Tl4NpS4 in C2/m, #12 | r²SCAN+rVV10 | absolute difference between majority- and minority-spin VBM energies 0.35 eV | spin splitting between the conduction band edges 0.59 eV
Cr3SCl7 in P3m1, #156 | r²SCAN+U+rVV10 | absolute difference between majority- and minority-spin VBM energies 0.46 eV | spin splitting between the conduction band edges 0.85 eV
V3Sb(PO4)4 in Pm | r²SCAN+U | absolute difference between majority- and minority-spin VBM energies 0.87 eV | spin splitting between the conduction band edges 1.21 eV
V6O7F5 in P1, #1 | r²SCAN+U | absolute difference between majority- and minority-spin VBM energies 2.13 eV | spin splitting between the conduction band edges 1.33 eV
Zn9Mn3(PO4)8 in P-1, #2 | r²SCAN+U | absolute difference between majority- and minority-spin VBM energies 0.02 eV | spin splitting between the conduction band edges 0.04 eV
Cs3Eu2Cl7 in I4/mmm, #139 | r²SCAN+rVV10 | absolute difference between majority- and minority-spin VBM energies 4.60 eV | spin splitting between the conduction band edges 0.06 eV
MgNiCoF6 in P-31c | r²SCAN+U | absolute difference between majority- and minority-spin VBM energies 0.69 eV | spin splitting between the conduction band edges 0.17 eV
Sr5La3Mn4W4O24 in P1, #1 | r²SCAN+U | absolute difference between majority- and minority-spin VBM energies 0.44 eV | spin splitting between the conduction band edges 0.24 eV